Q: What does HSE give for Ti3Cu2 (I4/mmm)?
A: The frequency of the lowest Γ-point optical mode (negative values denote imaginary frequencies) is 154.8 1/cm.